Simulation summary

LaYSi2O7 (space group C2) by DFT-r2SCAN → cell volume (Z = 2) 302.3 Å³
Li3Zr2Ir3B (space group R3m) by DFT-PBEsol → cell volume (hexagonal axes) 371.5 Å³, number of formula units Z 3
RbNpH2Br8 (space group P-1) by r2SCAN+rVV10 → unit cell volume 394.0 Å³, number of atoms in the cell 12
molybdenum tungsten carbide MoW3C4 (space group Cm) by DFT-PBEsol → cell volume V 174.8 Å³, number of formula units Z 2